Simulation summary

1. trigonal K₂SO₃ [No. 164]: DFT (r2SCAN) depth of the self-trapped hole's level 2.82 eV, hole self-trapping energy 1.26 eV
2. monoclinic C₂SO₄F₄ [No. 14]: r2SCAN+rVV10 depth of the self-trapped hole's level 2.57 eV, hole self-trapping energy 1.206 eV
3. hexagonal La₂Si₃O₉ [No. 176]: DFT (r2SCAN) depth of the self-trapped hole's level 2.12 eV, hole self-trapping energy 0.763 eV
4. monoclinic Na₅P₃O₁₀ [No. 15]: DFT (r2SCAN) depth of the self-trapped hole's level 2.78 eV, hole self-trapping energy 1.184 eV